crystal & theory & HSE06 hydrogen interstitial migration energy for three-dimensional diffusion [eV] \\
\hline
scheelite-type potassium metaperiodate & HSE06 (on a learned potential's structures, which DFT didn't relax again where its forces were small, with any size correction from that potential's own relaxations, and in HSE06's lattice) & 0.431 \\